Computed values

Compound, Symmetry, Method, Result
Mg2IBr3, "P-3m1, #164", r2SCAN+rVV10 shifted to the HSE06 gap, refractive index at long wavelengths 1.90; electronic permittivity 3.59; refractive index at 589 nm 1.94; birefringence at long wavelengths 0.022; birefringence at 589 nm 0.024; Abbe number 32
NaFeCl14, P1, r2SCAN+rVV10 shifted to the HSE06 gap, refractive index at long wavelengths 2.18; electronic permittivity 4.74; refractive index at 589 nm 2.60; birefringence at long wavelengths 0.284; birefringence at 589 nm 0.557; onset of direct absorption at 1 per μm 1.69 eV
α-silver metavanadate, -, r2SCAN shifted to the HSE06 gap, refractive index at long wavelengths 2.21; electronic permittivity 4.90; refractive index at 589 nm 2.34; birefringence at long wavelengths 0.284; birefringence at 589 nm 0.364; Abbe number 12
sodium lithium lead chloride (NaLiPb2Cl6), "R3, #146", r2SCAN shifted to the HSE06 gap with spin–orbit coupling, refractive index at long wavelengths 1.95; electronic permittivity 3.82; refractive index at 589 nm 2.02; birefringence at long wavelengths 0.036; birefringence at 589 nm 0.042; Abbe number 19
strontium iron oxide (Sr3Fe2O5), "Cmmm, #65", r2SCAN+U shifted to the HSE06 gap, refractive index at long wavelengths 2.11; electronic permittivity 4.46; refractive index at 589 nm 2.25; birefringence at long wavelengths 0.191; birefringence at 589 nm 0.377; onset of direct absorption at 1 per μm 2.36 eV
C30H30Dy2N2O16, P-1, r2SCAN+rVV10 shifted to the HSE06 gap, refractive index at long wavelengths 1.72; electronic permittivity 2.95; refractive index at 589 nm 1.76; birefringence at long wavelengths 0.056; birefringence at 589 nm 0.062; Abbe number 25
C24H8O6, P21/c, r2SCAN+rVV10 shifted to the HSE06 gap, refractive index at long wavelengths 2.35; electronic permittivity 5.52; refractive index at 589 nm 1.93; birefringence at long wavelengths 1.115; birefringence at 589 nm 0.735; onset of direct absorption at 1 per μm 1.61 eV
rubidium manganese telluride (Rb2MnTe2), "Ibam, #72", r2SCAN+rVV10 shifted to the HSE06 gap, refractive index at long wavelengths 2.13; electronic permittivity 4.55; refractive index at 589 nm 2.28; birefringence at long wavelengths 0.115; birefringence at 589 nm 0.160; Abbe number 9.1
KNaCoO3, C2/c, r2SCAN+U shifted to the HSE06 gap, refractive index at long wavelengths 2.08; electronic permittivity 4.34; refractive index at 589 nm 2.34; birefringence at long wavelengths 0.403; birefringence at 589 nm 0.487; onset of direct absorption at 1 per μm 2.35 eV
radium strontium bismuth iodide (RaSrBiI), "R3m, #160", r2SCAN shifted to the HSE06 gap with spin–orbit coupling, refractive index at long wavelengths 2.67; electronic permittivity 7.11; refractive index at 589 nm 2.80; birefringence at long wavelengths 0.045; birefringence at 589 nm 0.361; onset of direct absorption at 1 per μm 1.14 eV
RhKIO6, "P312, #149", r2SCAN shifted to the HSE06 gap, refractive index at long wavelengths 2.08; electronic permittivity 4.35; refractive index at 589 nm 2.49; birefringence at long wavelengths 0.355; birefringence at 589 nm 1.254; onset of direct absorption at 1 per μm 1.88 eV
C18H10Cl2N2, "P21/c, #14", r2SCAN+rVV10 shifted to the HSE06 gap, refractive index at long wavelengths 2.04; electronic permittivity 4.17; refractive index at 589 nm 2.19; birefringence at long wavelengths 0.764; birefringence at 589 nm 0.979; Abbe number 7.1